HSE06 run on CaHgO2 (#166) finished: cell volume (hexagonal axes) = 209.6 Å³, number of formula units Z = 3
r2SCAN+D3(BJ) run on BrNTi (#166) finished: conventional cell volume (hexagonal axes) = 289.1 Å³, number of atoms in the cell = 18, volume per atom = 16.06 Å³
r2SCAN+U+rVV10 run on Br6Cu2Mn (#12) finished: volume of the unit cell = 436.0 Å³, number of atoms in the cell = 18
PBEsol run on La2MgZn (#123) finished: unit cell volume = 109.4 Å³, number of formula units Z = 1
PBEsol run on Li3Ga (Fm-3m) finished: unit cell volume = 249.0 Å³, number of formula units Z = 4
r2SCAN run on C2MoW (#44) finished: unit cell volume = 166.0 Å³, number of formula units Z = 4
r2SCAN run on RhIrPt (P4/nmm) finished: cell volume = 86.40 Å³, number of atoms in the cell = 6
PBEsol run on Ac2LiO6Ta (#14) finished: unit cell volume = 264.4 Å³, number of formula units Z = 2, volume per atom = 13.22 Å³
WC run on CsHBr2 (I4/mcm) finished: unit cell volume = 532.4 Å³, number of atoms in the cell = 16
r2SCAN run on LaP2Pd2Sr (#194) finished: volume of the conventional unit cell = 259.4 Å³, number of formula units Z = 2
r2SCAN+D3(BJ)-ATM run on Ag2BGaSSe3 (#1) finished: unit cell volume (Z = 1) = 165.7 Å³, volume per atom = 20.72 Å³
r2SCAN+rVV10 run on CaHIO (#186) finished: unit cell volume = 155.7 Å³, number of atoms in the cell = 8, volume per atom = 19.46 Å³
PBE run on CrN3TiZr (#107) finished: conventional cell volume (12 atoms) = 125.1 Å³
revPBE run on MgTa2O6 (P42/mnm) finished: unit cell volume = 214.6 Å³, number of formula units Z = 2
SevenNet-l3i5 (machine-learned potential) run on BaPtSrZn (#160) finished: unit cell volume (hexagonal axes) = 447.2 Å³, number of atoms in the cell = 12
LDA run on 1T-S2Ta finished: unit cell volume = 53.21 Å³, number of atoms in the cell = 3, volume per atom = 17.74 Å³